DFT results

DFT-r2SCAN gives Ge3Se2S(001) [C2/m, monoclinic] (outermost layer 2 Ge, subsurface SeS2 and, on the other side, outermost layer Ge, subsurface 3 Se) a mean tensile surface stress averaged over directions of 0.4 N/m.